Computed values

[r²SCAN] GaPtGe [F-43m, #216]: net moment = 0.00 μB/formula unit
[r2SCAN+rVV10] MoIn26SnP26 [F-43m]: magnetic moment per formula unit = 0.00 μB
[r²SCAN] V2NaO4 [C2/c, #15]: magnetic moment per formula unit = 3.00 μB
[r²SCAN] Na5GaO4 [P42mc]: magnetic moment = 0.00 μB per formula unit
[r2SCAN+rVV10] HoTaO4 [P2/c] (remark: 4f moments left out): net magnetic moment = 0.00 μB/formula unit
[r²SCAN] Co6LuGe6 [P6/mmm, #191]: net moment = 0.00 μB/formula unit
[r²SCAN] HfMoTiO9 [P4mm, #99] (remark: another spin order may be lower): net magnetic moment = 4.00 μB per formula unit
[r²SCAN] RhScLi2Si2 [P-1, #2]: net magnetic moment = 0.00 μB per formula unit